{"formula": "SrAlF5", "sg": "P21/m", "xc": "DFT-r2SCAN", "magnetic moment [μB/atom]": 0.00}
{"formula": "SrCo2BeSi", "sg": "I4mm", "xc": "DFT-r2SCAN", "magnetic moment [μB/atom]": 0.00}
{"formula": "CsNaFe2O4", "sg": "R-3", "xc": "r2SCAN+U", "magnetic moment [μB/atom]": 0.00}
{"formula": "Ru2B", "sg": "Pnnm", "xc": "DFT-PBE", "magnetic moment [μB/atom]": 0.00}
{"formula": "Lu2Ni2Pb", "sg": "I4_1/amd", "xc": "r2SCAN+rVV10", "magnetic moment [μB/atom]": 0.00}
{"formula": "B2 indium monotelluride", "xc": "r2SCAN+rVV10", "magnetic moment [μB/atom]": 0.00}
{"formula": "Ti5Nb2In2B10", "sg": "P3m1", "xc": "DFT-PBE", "magnetic moment [μB/atom]": 0.00}
{"formula": "La2CrO2I4", "sg": "P2_1/m", "xc": "r2SCAN+U", "magnetic moment [μB/atom]": 0.00}
{"formula": "GdHSe", "sg": "P-6m2", "xc": "DFT-PBE", "magnetic moment [μB/atom]": 0.00}
{"formula": "Nb9C8S2", "sg": "P-3m1", "xc": "DFT-PBE", "magnetic moment [μB/atom]": 0.00}
{"formula": "SrZnPF", "sg": "P4/nmm", "xc": "DFT-r2SCAN", "magnetic moment [μB/atom]": 0.00}
{"formula": "Ba2Zr2O5", "sg": "P4/mmm", "xc": "DFT-r2SCAN", "magnetic moment [μB/atom]": 0.00}
{"formula": "KZn4AsTe3", "sg": "P6_3mc", "xc": "DFT-r2SCAN", "magnetic moment [μB/atom]": 0.00}
{"formula": "RbMo2SbO8", "sg": "C2/c", "xc": "r2SCAN+rVV10", "magnetic moment [μB/atom]": 0.00}
{"formula": "MgTeCl6", "sg": "P-31m", "xc": "r2SCAN+rVV10", "magnetic moment [μB/atom]": 0.00}
{"formula": "CsUNbO6", "sg": "P2_1/c", "xc": "DFT-r2SCAN", "magnetic moment [μB/atom]": 0.00}
{"formula": "Cd3MnS4", "sg": "P3m1", "xc": "DFT-r2SCAN", "magnetic moment [μB/atom]": 0.00}
{"formula": "LiSc2O3", "sg": "P-3m1", "xc": "DFT-PBEsol", "magnetic moment [μB/atom]": 0.00}
{"formula": "EuMg2F6", "sg": "Fm-3m", "xc": "DFT-r2SCAN", "magnetic moment [μB/atom]": 0.78}
{"formula": "HoAl3", "sg": "R-3m", "xc": "DFT-PBE", "remark": "4f moments left out", "magnetic moment [μB/atom]": 0.00}
{"formula": "niobium tetrachloride", "sg": "C2/m", "xc": "DFT-PBE", "magnetic moment [μB/atom]": 0.00}
{"formula": "HoTaOsIr", "sg": "F-43m", "xc": "DFT-PBE", "remark": "4f moments left out", "magnetic moment [μB/atom]": 0.00}
{"formula": "La2IrI", "sg": "P-3m1", "xc": "r2SCAN+rVV10", "magnetic moment [μB/atom]": 0.00}
{"formula": "LaCo6", "sg": "C2/m", "xc": "DFT-PBE", "magnetic moment [μB/atom]": 1.19}